Simulation summary

We ran r²SCAN+rVV10 on GeNb2Se6 (space group C2/m) and found that its lightness in the CIE L*a*b* color space is 67, its a* is 0.00, its b* value is -2 and its chroma (C*$_{ab}$) is 2.
When C$_{18}$H$_6$Br$_2$Cl$_6$N (space group P$\bar{1}$) is calculated with r²SCAN+rVV10, the average volume per atom is 14.8 Å3/atom.
When a V$_{Sc}$ center in YScO$_2$Se (space group P2$_1$/m) is calculated with r²SCAN with HSE06 band edges, the ε(-2/-3) − E$_v$ is 0.85 eV and the E$_c$ − ε(-2/-3) is 2.40 eV.
When C10H10Cl2N2O8 (space group P21/c) is calculated with r²SCAN+rVV10, the formation energy relative to the convex hull is 692 meV/atom, the cohesion energy is 4.36 eV per atom and the ρ is 1.86 g/cm3.
We ran GGA-PBEsol on LiLuTe$_2$ (space group R$\bar{3}$m) (remark: without LO-TO splitting) and found that its highest phonon wavenumber at q = 0 (without LO–TO splitting) is 220 1/cm.
When beta-NaFeO2-type lithium thioindate is calculated with r²SCAN, the hole Fröhlich coupling constant is 1.8 and the Fröhlich α for electrons is 0.92.
When a Se$_{i}$ center in bismuth selenide (Bi$_2$Se$_3$) (space group C2/m) (growth conditions giving the lowest defect formation energy) is calculated with r²SCAN+rVV10 with HSE06 band edges (remark: further charges may be stable), the formation energy in the 0 charge state with the Fermi level at the valence band maximum is 1.27 eV, the formation energy in the -1 charge state with the Fermi level at the valence band maximum is 2.36 eV and the formation energy in the -2 charge state with the Fermi level at the valence band maximum is 2.51 eV.
When ordered YAgTe$_{1.5}$S$_{0.5}$ (space group Cm) is calculated with GGA-PBEsol, the average volume per atom is 26.1 Å3/atom.